## TiTaNbC₃ (titanium tantalum niobium carbide) (space group I4mm)
DFT (r2SCAN) results
conventional cell volume: 130.7 Å³
number of atoms in the cell: 12
volume per atom: 10.89 Å³

## PbZn₃Te₄ (lead zinc telluride) (space group P4̄3m)
DFT (r2SCAN) results
conventional cell volume: 264.3 Å³
number of formula units Z: 1

## Ca6AsP2N (space group P21/c)
DFT (r2SCAN) results
conventional cell volume: 493.4 Å³
number of atoms in the cell: 20
volume per atom: 24.67 Å³

## Au3Cu5 (space group Cmmm)
PET-MAD-S 1.6 (machine-learned potential) results
conventional cell volume: 222.6 Å³
number of atoms in the cell: 16